First-principles data

Crystal & Symmetry & System & Theory & Remark & Result \\
\hline
NaIO$_{2}$F$_{2}$ & Cmcm & holes & HSE06 + spin-orbit coupling & - & max. power factor/τ (T = 300 K) 47 ×10¹⁰ W/(m K² s); max. power factor/τ (T = 600 K) 66 ×10¹⁰ W/(m K² s); max. power factor/τ (T = 900 K) 72 ×10¹⁰ W/(m K² s) \\
ordered Mg$_{0.25}$Zn$_{0.75}$F$_{2}$ & Cm & holes & HSE06 + spin-orbit coupling & - & max. power factor/τ (T = 300 K) 9.8 ×10¹⁰ W/(m K² s); max. power factor/τ (T = 600 K) 17 ×10¹⁰ W/(m K² s); max. power factor/τ (T = 900 K) 21 ×10¹⁰ W/(m K² s) \\
NaGe$_{2}$N$_{3}$ & Cmc2$_{1}$ & electrons & HSE06 + spin-orbit coupling & - & max. power factor/τ (T = 300 K) 2.2 ×10¹⁰ W/(m K² s); max. power factor/τ (T = 600 K) 6.0 ×10¹⁰ W/(m K² s); max. power factor/τ (T = 900 K) 11 ×10¹⁰ W/(m K² s) \\
Y$_{2}$OS$_{2}$ & P2$_{1}$/c & holes & r²SCAN + spin-orbit coupling & - & max. power factor/τ (T = 300 K) 7.2 ×10¹⁰ W/(m K² s); max. power factor/τ (T = 600 K) 18 ×10¹⁰ W/(m K² s); max. power factor/τ (T = 900 K) 28 ×10¹⁰ W/(m K² s) \\
In4AsP3 & Amm2 & holes & HSE06 + spin-orbit coupling & - & max. power factor/τ (T = 300 K) 9.0 ×10¹⁰ W/(m K² s); max. power factor/τ (T = 600 K) 31 ×10¹⁰ W/(m K² s); max. power factor/τ (T = 900 K) 56 ×10¹⁰ W/(m K² s) \\
Ti$_{2}$Y$_{2}$O$_{7}$ & C2/m & electrons & HSE06 + spin-orbit coupling & The electrons are so heavy that they may hop rather than move in bands, which the calculation assumes & max. power factor/τ (T = 300 K) 14 ×10¹⁰ W/(m K² s); max. power factor/τ (T = 600 K) 14 ×10¹⁰ W/(m K² s); max. power factor/τ (T = 900 K) 12 ×10¹⁰ W/(m K² s) \\
LiScO2 & I41/amd & holes & r²SCAN + spin-orbit coupling & - & max. power factor/τ (T = 300 K) 40 ×10¹⁰ W/(m K² s); max. power factor/τ (T = 600 K) 83 ×10¹⁰ W/(m K² s); max. power factor/τ (T = 900 K) 110 ×10¹⁰ W/(m K² s) \\
Ca$_{2}$Ge$_{3}$O$_{8}$ & C2/m & holes & HSE06 + spin-orbit coupling & - & max. power factor/τ (T = 300 K) 22 ×10¹⁰ W/(m K² s); max. power factor/τ (T = 600 K) 26 ×10¹⁰ W/(m K² s); max. power factor/τ (T = 900 K) 26 ×10¹⁰ W/(m K² s) \\
SnCdLi$_{2}$ & F-43m & holes & r²SCAN + spin-orbit coupling & The undoped crystal's own electrons and holes change the coefficient by 10 μV/K or more up to 10²⁰ per cm³ at 300 K, up to 10²⁰ at 600 K and up to 10²⁰ at 900 K, and the second set's often at heavier doping and lower temperature too. Those values hang on the overlap, and on giving electrons and holes the same relaxation time. r2SCAN can close a real gap. HSE06 gives these bands no gap & max. power factor/τ (T = 300 K) 7.3 ×10¹⁰ W/(m K² s); max. power factor/τ (T = 600 K) 22 ×10¹⁰ W/(m K² s); max. power factor/τ (T = 900 K) 40 ×10¹⁰ W/(m K² s) \\
ZnY$_{2}$BaO$_{5}$ & Pnma & holes & r²SCAN + spin-orbit coupling & - & max. power factor/τ (T = 300 K) 12 ×10¹⁰ W/(m K² s); max. power factor/τ (T = 600 K) 24 ×10¹⁰ W/(m K² s); max. power factor/τ (T = 900 K) 31 ×10¹⁰ W/(m K² s) \\
Ca$_{2}$BN$_{2}$H & Pnma & holes & HSE06 + spin-orbit coupling & - & max. power factor/τ (T = 300 K) 12 ×10¹⁰ W/(m K² s); max. power factor/τ (T = 600 K) 26 ×10¹⁰ W/(m K² s); max. power factor/τ (T = 900 K) 35 ×10¹⁰ W/(m K² s) \\
Al$_{3}$BN$_{4}$ & Cm & holes & HSE06 + spin-orbit coupling & - & max. power factor/τ (T = 300 K) 11 ×10¹⁰ W/(m K² s); max. power factor/τ (T = 600 K) 36 ×10¹⁰ W/(m K² s); max. power factor/τ (T = 900 K) 61 ×10¹⁰ W/(m K² s) \\
ZnInGaTe2Se2 & P1 & holes & HSE06 + spin-orbit coupling & - & max. power factor/τ (T = 300 K) 7.1 ×10¹⁰ W/(m K² s); max. power factor/τ (T = 600 K) 23 ×10¹⁰ W/(m K² s); max. power factor/τ (T = 900 K) 38 ×10¹⁰ W/(m K² s) \\
ordered Mg$_{0.25}$Zn$_{0.75}$Se & P-43m & holes & r²SCAN + spin-orbit coupling & - & max. power factor/τ (T = 300 K) 7.6 ×10¹⁰ W/(m K² s); max. power factor/τ (T = 600 K) 28 ×10¹⁰ W/(m K² s); max. power factor/τ (T = 900 K) 56 ×10¹⁰ W/(m K² s) \\
PdFeZr$_{2}$Sb$_{2}$ & I-42d & electrons & HSE06 + spin-orbit coupling & - & max. power factor/τ (T = 300 K) 6.8 ×10¹⁰ W/(m K² s); max. power factor/τ (T = 600 K) 20 ×10¹⁰ W/(m K² s); max. power factor/τ (T = 900 K) 40 ×10¹⁰ W/(m K² s) \\
ScRbO$_{2}$ & R-3m & holes & r²SCAN + spin-orbit coupling & - & max. power factor/τ (T = 300 K) 43 ×10¹⁰ W/(m K² s); max. power factor/τ (T = 600 K) 64 ×10¹⁰ W/(m K² s); max. power factor/τ (T = 900 K) 73 ×10¹⁰ W/(m K² s) \\
LBO (LiB$_{3}$O$_{5}$) & - & holes & r²SCAN + spin-orbit coupling & The holes are so heavy that they may hop rather than move in bands, which the calculation assumes & max. power factor/τ (T = 300 K) 7.8 ×10¹⁰ W/(m K² s); max. power factor/τ (T = 600 K) 12 ×10¹⁰ W/(m K² s); max. power factor/τ (T = 900 K) 12 ×10¹⁰ W/(m K² s) \\
AgPb2Br5 & C2/c & holes & r²SCAN + spin-orbit coupling & - & max. power factor/τ (T = 300 K) 7.0 ×10¹⁰ W/(m K² s); max. power factor/τ (T = 600 K) 13 ×10¹⁰ W/(m K² s); max. power factor/τ (T = 900 K) 17 ×10¹⁰ W/(m K² s) \\
CaSi$_{2}$B$_{2}$O$_{8}$ & P-1 & holes & r²SCAN + spin-orbit coupling & - & max. power factor/τ (T = 300 K) 8.8 ×10¹⁰ W/(m K² s); max. power factor/τ (T = 600 K) 15 ×10¹⁰ W/(m K² s); max. power factor/τ (T = 900 K) 18 ×10¹⁰ W/(m K² s) \\
Ca$_{3}$AsN & Pm-3m & holes & HSE06 + spin-orbit coupling & - & maximum PF/τ at 300 K with a Seebeck coefficient of at least 100 μV/K in magnitude 3.9 ×10¹⁰ W/(m K² s); maximum PF/τ at 600 K with a Seebeck coefficient of at least 100 μV/K in magnitude 15 ×10¹⁰ W/(m K² s) \\